Calculated properties

Task: estimate the PBE result for Li2FeN (P6/mmm).
Answer: crystallographic density Dx 3.24 g cm⁻³, E_compound − E_competing phases 54 meV per atom, cohesive energy Ec 3.65 eV atom⁻¹ and D(EF) 0.35 per eV per atom

Task: estimate the r²SCAN result for Li2HfVO4 (lithium hafnium vanadium oxide) (P-1).
Answer: crystallographic density Dx 6.64 g cm⁻³, E_compound − E_competing phases 21 meV per atom and cohesive energy Ec 6.01 eV atom⁻¹

Task: estimate the r²SCAN result for SrCu2CoOSe2 (C2).
Answer: crystallographic density Dx 6.20 g cm⁻³, E_compound − E_competing phases 80 meV per atom and cohesive energy Ec 4.19 eV atom⁻¹

Task: estimate the r²SCAN result for Li5Ca2Zr3N7 (lithium calcium zirconium nitride) (R3m).
Answer: crystallographic density Dx 4.26 g cm⁻³, E_compound − E_competing phases 49 meV per atom and cohesive energy Ec 4.96 eV atom⁻¹

Task: estimate the r²SCAN+rVV10 result for Li2SrNi2N2 (lithium strontium nickel nitride) (Cmmm).
Answer: crystallographic density Dx 4.46 g cm⁻³, E_compound − E_competing phases -24 meV per atom, cohesive energy Ec 4.06 eV atom⁻¹ and D(EF) 0.35 per eV per atom

Task: estimate the r²SCAN result for Ba(N3)Cl (P21/m).
Answer: crystallographic density Dx 3.67 g cm⁻³, E_compound − E_competing phases 17 meV per atom and cohesive energy Ec 4.62 eV atom⁻¹

Task: estimate the r²SCAN result for Mn3SiN4 (P-43m).
Answer: crystallographic density Dx 4.79 g cm⁻³, E_compound − E_competing phases 99 meV per atom, cohesive energy Ec 4.90 eV atom⁻¹ and D(EF) 0.19 per eV per atom

Q: What does r²SCAN+rVV10 give for CsGeTaS5 (P1)?
A: The crystallographic density Dx is 4.38 g cm⁻³, the E_compound − E_competing phases is -24 meV per atom and the cohesive energy Ec is 4.60 eV atom⁻¹.
When CsGeTaS5 (triclinic, P-1) is measured, the density is 4.363 g/cm³ (calculated from X-ray cell).